Crystal & Symmetry & Theory & Remark & Result \\
\hline
Zn₂SSe & P3m1 & SevenNet-0 (machine-learned potential) & - & volume of the unit cell 87.67 Å³; number of formula units Z 1; volume per atom 21.92 Å³ \\
NbW & P4/mmm & r2SCAN & - & volume of the unit cell 134.4 Å³; number of formula units Z 4 \\
SrAu2O4 & I41/a & r2SCAN & - & volume of the unit cell (Z = 4) 393.4 Å³; volume per atom 14.05 Å³ \\
Ti₃Ta₆Mo₂W & Immm & EAM (force field) & - & volume of the unit cell 412.9 Å³; number of formula units Z 2 \\
Ag₃InSe₂ & R32 & LDA & - & volume of the unit cell (hexagonal axes) 366.6 Å³; number of formula units Z 3 \\
YInNi₂O₆ & R3 & PBEsol & - & volume of the unit cell (hexagonal axes, Z = 3) 310.3 Å³; volume per atom 10.34 Å³ \\
Ba2Ag2BiSb & P-6m2 & PBE & - & volume of the unit cell 199.2 Å³; number of formula units Z 1; volume per atom 33.20 Å³ \\
Sc₂BiSbO₆ & R3 & PBEsol & - & volume of the unit cell (hexagonal axes) 413.1 Å³; number of formula units Z 3 \\
MgO & Pm-3m & AFQMC & - & volume of the unit cell (Z = 1) 18.12 Å³ \\
MgZnF4 & Cmmm & PET-MAD-S 1.6 (machine-learned potential) & - & volume of the unit cell 134.2 Å³; number of atoms in the cell 12 \\
Ta4SiC2 & P63/mmc & r2SCAN & - & volume of the unit cell (Z = 2) 191.8 Å³ \\
AlAs & Cmcm & vdW-DF2 & doubtful & volume of the unit cell 170.3 Å³; number of formula units Z 4 \\
Na₃MgIn₃I₈ & R3̄m & r2SCAN+rVV10 & - & volume of the unit cell (hexagonal axes, 45 atoms) 1723 Å³; volume per atom 38.30 Å³ \\
MoN & P6̄2m & SevenNet-0 (machine-learned potential) & - & volume of the unit cell 66.64 Å³; number of formula units Z 3; volume per atom 11.11 Å³ \\
ThRh₅P₂ & Immm & r2SCAN & - & volume of the unit cell (Z = 2) 248.6 Å³ \\
TaReS₂Se₂ & P6̄m2 & PBE+D3(BJ) & - & volume of the unit cell 116.0 Å³; number of formula units Z 1 \\